Simulation summary

- SrAl2Te4 [I422]: r2SCAN with independent particles and HSE06's gap, at 589 nm double refraction at 589 nm (if that is longer than the direct-gap wavelength) 0.248, real part of the refractive index at 589 nm (provided the direct gap exceeds the photon energy) 2.77
- foordite (SnNb2O6): r2SCAN with independent particles and HSE06's gap, at 589 nm double refraction at 589 nm (if that is longer than the direct-gap wavelength) 0.331, real part of the refractive index at 589 nm (provided the direct gap exceeds the photon energy) 2.62
- Sr2ZrTiO6 [P4/mmm]: r2SCAN with independent particles and HSE06's gap, at 589 nm double refraction at 589 nm (if that is longer than the direct-gap wavelength) 0.013, real part of the refractive index at 589 nm (provided the direct gap exceeds the photon energy) 2.14
- ilmenite TiSnO3: r2SCAN+rVV10 with independent particles and HSE06's gap, at 589 nm double refraction at 589 nm (if that is longer than the direct-gap wavelength) 0.198, real part of the refractive index at 589 nm (provided the direct gap exceeds the photon energy) 2.52